RbSn2Te2Cl (Pmn21) by DFT-HSE06 => total magnetic moment per formula unit 0.00 μB
MgCu4Sn-type YMgNi4 by DFT-r2SCAN (remark: the magnetic order is undecided) => magnetic moment 0.47 μB/formula unit
Sr3Ni2O6 (R-3c) by r2SCAN+U (remark: the magnetic order is undecided) => total magnetic moment per formula unit 0.00 μB
Mg2ZrBr6 (P3m1) by rev-vdW-DF2 => magnetic moment per formula unit 0.00 μB
Sc3Bi (Pm-3m) by r2SCAN+rVV10 => magnetic moment 3.41 μB per formula unit
IrCo2Al (Immm) by DFT (LDA) (remark: another spin order may be lower) => magnetic moment 3.15 μB per formula unit
CsAuO2 (Pnma) by r2SCAN+rVV10 => total magnetic moment per formula unit 0.00 Bohr magnetons
GdSc15O24 (C2) by DFT-r2SCAN (remark: the magnetic order is undecided) => net moment 7.00 μB/formula unit
MgCr3Ni4O12 (Im-3) by DFT-r2SCAN (remark: another spin order may be lower) => total magnetic moment 12.0 μB per formula unit
BaVS3 (P4/mmm) by DFT-r2SCAN => total magnetic moment 0.00 μB/formula unit
Ba2Ti2Te5 (Pm) by DFT-r2SCAN (remark: the magnetic order is undecided) => total magnetic moment 2.02 μB/formula unit
CuZnSn2O6 (R3) by rVV10 (remark: another spin order may be lower) => total magnetic moment per formula unit 1.0 μB
CaSb2Te4 (R-3m) by HSEsol => total spin moment 0.00 μB/formula unit
Na3PaNp2S6 (C2/m) by DFT-r2SCAN => net moment 10.00 μB/formula unit
NiAs-type BaO by DFT-r2SCAN => magnetic moment per formula unit 0.00 μB
Ni4Nb2O9 (Pbcn) by DFT-r2SCAN => total magnetic moment per formula unit 0.00 Bohr magnetons